DFT results

| compound | symmetry | case | method | DFT (RPBE) adsorption energy for N* [eV] |
|---|---|---|---|---|
| HfSiO(110) | Cmcm | - | RPBE | -0.54 |
| TiTaSi₂ (titanium tantalum silicide) | P2₁/m | (210) slab | RPBE | -0.77 |